DFT results

lead niobium tin oxide (Pb2NbSnO6) (P4/mmm, no. 123) by SevenNet-0 (machine-learned potential) -> unit cell volume (10 atoms) 140.5 Å³, volume per atom 14.05 Å³